Computed values

compound, symmetry, case, functional, remark, result
MgV2O6, "C2/m, #12", -, MS0, -, computed energy band gap 3.1 eV
Mg2MnN2, "C2/m, #12", -, r²SCAN shifted to the HSE06 gap, -, computed energy difference ΔE (absorption onset minus band gap) 0.55 eV; absorption threshold for vertical transitions at α = 10 μm⁻¹ 1.63 eV; α_dir(589 nm) 36 per μm; ideal solar cell efficiency for a 0.5 μm thick absorber with direct absorption only 13.8 %
ScPdAg2, "Pmmn, #59", -, DFT (r2SCAN), -, wavelength of the reflectance dip 670 nm; reflectivity at the dip 44 %
Pr5Co19B6, "P6/mmm, #191", -, DFT (r2SCAN), not an altermagnet, current spin polarization P (maximized over direction) 0.00 %; largest altermagnetic band splitting 0.00 eV; avg. altermagnetic splitting ΔE_avg 0.000 eV
InAlSe3, -, "point defect As_Se (next to 3 Al) in a sheet, 2.78% As-doped", DFT (r2SCAN), -, separation of the outermost nuclei along the surface normal 6.679 Å; mean dopant-site bond length (CN = 3) 2.431 Å; relative change in area per atom -0.697 %
Sr3PN, Pm-3m, holes, r²SCAN + SOC, "The undoped crystal's own electrons and holes change the coefficient by 10 μV/K or more up to 10¹⁸ per cm³ at 900 K, and the second set's often at heavier doping and lower temperature too. Those values hang on the gap, and on giving electrons and holes the same relaxation time. r2SCAN usually makes a gap too narrow. HSE06 gives these bands a gap of 1.29 eV", (S²σ/τ)_max at room temperature 8.0 ×10¹⁰ W/(m K² s); (S²σ/τ)_max at T = 600 K 26 ×10¹⁰ W/(m K² s); (S²σ/τ)_max at T = 900 K 55 ×10¹⁰ W/(m K² s)
B7N3As2Sb2, "R3m, #160", -, PET-MAD-S 1.6 (machine-learned potential), -, mean atomic volume 12 Å3/atom
NiU2O6, "P321, #150", for T = 300 K, r²SCAN+U, -, lattice thermal conductivity κ_L 5.7 W/(m K); κ_L (isotopically pure) 5.8 W/(m K); lattice thermal conductivity including grain-boundary scattering (100 nm grains) 3.7 W/(m K); lattice thermal diffusivity (D_lat) 2.2 mm²/s; constant-volume heat capacity 2.56 MJ/(m³ K); C_v-weighted anharmonic phonon linewidth as % of frequency 1.8
Hg2Co3O8, "P-1, #2", -, r²SCAN+U shifted to the HSE06 gap, -, long-wavelength refractive index 2.90; high-frequency dielectric constant 8.39; real refractive index (589 nm) 3.67; long-wavelength birefringence 0.233; double refraction for 589 nm light 0.788; absorption threshold for vertical transitions at α = 1 μm⁻¹ 2.13 eV
P21/c MoO2(10-1) on P63/mmc BN(0001), -, -, r²SCAN+rVV10, this method failed a lab check: work of separation, work of separation W_sep 0.274 J m-2
CaLaMnTiO6, "Pc, #7", -, r²SCAN+U shifted to the HSE06 gap, -, computed energy difference ΔE (absorption onset minus band gap) 0.56 eV; absorption threshold for vertical transitions at α = 10 μm⁻¹ 3.99 eV; α_dir(589 nm) 0.00 per μm; ideal solar cell efficiency for a 0.5 μm thick absorber with direct absorption only 10.1 %
Rh4Ge3As, "Pm, #6", -, DFT (r2SCAN), -, imaginary part of the interband dielectric function at 0.5 eV 13; imaginary part of the interband dielectric function at 0.75 eV 10; imaginary part of the interband dielectric function at 1 eV 9.4; imaginary part of the interband dielectric function at 1.25 eV 12; imaginary part of the interband dielectric function at 1.5 eV 17; imaginary part of the interband dielectric function at 2 eV 21
TiPt2Si6, "P-3m1, #164", -, PBEsol+DMFT, -, largest paramagnetic-state d-shell local moment at long times 0.165 Bohr magnetons; maximum instantaneous local moment of a d shell 1.665 Bohr magnetons; quasiparticle mass renormalization 1.083
Ca3Rh2Sn7, "Cmmm, #65", recoil-free γ-ray resonance absorption by tin-119, DFT (r2SCAN), -, average isomer shift relative to CaSnO3 or SnO2 2.12 mm/s
Ga(IO3)3, "P6_3, #173", -, HSE06 with spin-orbit coupling, -, "HSE06 Rashba coefficient α_R at the CBM 0.20 eV Å; proportion of conduction band edge spin polarization along one axis, HSE06 hybrid functional 43 %; overall weight of one spin axis in the CB-edge spin texture with the HSE06 hybrid functional 40 %; ΔE_valley (VBM, HSE06) 0.000 meV; direct–fundamental bandgap difference ΔE_g in HSE06 with SOC 0.06 eV"
MoS3, "Imma, #74", "(001) in-plane biaxial strain of +2%, no out-of-plane cell relaxation", DFT (r2SCAN), -, softest optical mode frequency at q = 0 (negative if unstable) -160.3 cm⁻¹
ullmannite-type NiSbSe, -, -, DFT (r2SCAN), without LO-TO splitting, highest phonon wavenumber at q = 0 (without LO–TO splitting) 218 cm⁻¹
La2In5Ga, "Amm2, #38", -, DFT (r2SCAN), -, closest In–Ga contact distance 3.04 Å; first-neighbor distance r(In–In) 3.06 Å; closest La–In contact distance 3.32 Å; closest La–Ga contact distance 3.33 Å
LaScZn3, "Cmcm, #63", -, DFT (r2SCAN), -, mean Bader basin volume V_Bader of La 23.0 Å3; mean Bader basin volume V_Bader of Sc 13.7 Å3; mean Bader basin volume V_Bader of Zn 22.9 Å3
Sr2SiH8, "C2/m, #12", -, hybrid DFT (HSE06), -, computed direct band gap 3.963 eV
Sr3Y2PuN6, C2/m, -, DFT (r2SCAN), -, saturation magnetisation μ_0M_s 0.12 T
Cs2TaOF5, "I4mm, #107", -, DFT-PBEsol, -, mean clamped-ion dielectric constant 2.249; direction-averaged n(0) 1.500; n_e − n_o 0.038
Mg6SeS5, P-4m2, -, hybrid DFT (HSE06), -, computed E_g^dir 3.70 eV; density 1.86 g/cm3; decomposition energy (negative if stable) 97 meV atom⁻¹
FeCo2NiN, "P4/mmm, #123", -, DFT (r2SCAN), -, bulk modulus B 215 GPa
Na3USe4, "Cmmm, #65", -, r²SCAN+rVV10, -, electron effective mass 7.20 mₑ
Y2MoO6, P42/mnm, "(001) surface, ending in Y over 2 O, from the bulk band edges", hybrid DFT (HSE06), -, E_vac − E_VBM 4.8 eV
MgCd2Zn2Se5, "I-4m2, #119", -, DFT-PBEsol, -, mean atomic volume 25 Å3/atom
La7As5P, "Cmcm, #63", -, r²SCAN+rVV10, -, saturation magnetisation μ_0M_s 0.026 T; P(E_F) 7 %
RuPtAl2, "Pmmm, #47", -, DFT-PBEsol, -, formation enthalpy -0.9 eV/atom
rhodonite (MnSiO3), P-1, at 300 K, r²SCAN+U, -, frequency at 50% cumulative lattice thermal conductivity for 100 nm grains 64 cm⁻¹; frequency at 90% cumulative lattice thermal conductivity for 100 nm grains 292 cm⁻¹
Ti2NiPt2CuAl2, "P-4m2, #115", -, DFT (r2SCAN), -, density 9.74 g/cm3
Zn2SnTe4, "I-4, #82", -, N12, doubtful: it includes the strain energy of another functional's geometry, formation enthalpy -0.3 eV/atom